Simulation summary

Within DFT-r2SCAN, MgPd4GaAl2 (R-3m) is found to have a volume of 14.6 Å³/atom.